Calculated properties

| Crystal | Symmetry | Case | lab value | Theory | Theoretical energy band gap [eV] |
|---|---|---|---|---|---|
| ordered In0.5Ga0.5Sb | P-4m2 | shear strain of +1.8% between the [110] and [001] directions | unstrained In0.5Ga0.5Sb (alloy, F-43m): band gap = 0.34 eV | HSE06 hybrid DFT | 0.3 |